Computed values

## HgF2 (space group P-62m)
DFT-PBE results
unit cell volume: 122.4 Å³
number of formula units Z: 3
volume per atom: 13.60 Å³